Calculated properties

Compound & Space group & Functional & Result \\
\hline
BeSnPBi & Cc & MACE-MPA-0 (machine-learned potential) & unit cell volume 399.2 Å³; number of atoms in the cell 16 \\
Hf3Ru4Ga & R-3m & r2SCAN & cell volume (hexagonal axes) 383.8 Å³; number of formula units Z 3 \\
CaSr$_2$O$_3$ & P$\bar{3}$m1, trigonal & PET-OMat-S (machine-learned potential) & volume of the conventional unit cell 98.66 Å³; number of formula units Z 1 \\
Ga$_2$Mo$_2$HfSc & Amm2, orthorhombic & PET-OMAD-S (machine-learned potential) & unit cell volume (24 atoms) 409.9 Å³ \\
Ga$_3$TlK$_2$I$_6$ & C2/m, monoclinic & r2SCAN+rVV10 & unit-cell volume 927.6 Å³; number of atoms in the cell 24 \\
Ge$_2$O$_3$Cl$_2$ & R$\bar{3}$, rhombohedral & r2SCAN+D4 & unit cell volume (hexagonal axes) 1771 Å³; number of atoms in the cell 84 \\
Al$_2$Zn$_2$O$_5$ & C2/m, monoclinic & r2SCAN & conventional cell volume 1364 Å³; number of formula units Z 16 \\
MgCdS2 & P3m1 & PBE & unit-cell volume 98.23 Å³; number of formula units Z 1 \\
Os$_4$BaCsP$_4$ & P4/mmm, tetragonal & r2SCAN & cell volume 215.3 Å³; number of formula units Z 1; volume per atom 21.53 Å³ \\
TaWC2 & P4/mmm & r2SCAN & conventional cell volume 42.92 Å³; number of atoms in the cell 4; volume per atom 10.73 Å³ \\
AuNi$_3$C & Pm$\bar{3}$m, cubic & SOGGA & unit cell volume 53.92 Å³; number of atoms in the cell 5; volume per atom 10.78 Å³ \\
YLiTe$_2$ & P4/mmm, tetragonal & HSE06 & cell volume V 113.7 Å³; number of formula units Z 1 \\